Calculated properties

With PBEsol+DMFT at 600 K, we obtain for CaCoF<sub>4</sub> in I4<sub>1</sub>/a, No. 88 (double counting: following, kelvin: 600) a magnetic ions' share of the states at the poorer edge of the gap by DMFT, taken as 0 if there is no gap or a wide band sets it of 93 % and a mean lasting moment of the Co atoms by DMFT of 2.9 μB.
Calculations on rock-salt LaSe ((001)-plane biaxial strain: +1%) with GGA-PBE yield a density of states within about 0.2 eV of the Fermi level of 0.629 states/eV per atom, a mean Fermi velocity of 6.608 10⁵ m/s, an energy relative to the unstrained cell of 3.118 meV/atom and a mean in-plane stress, positive in tension of 1.724 GPa.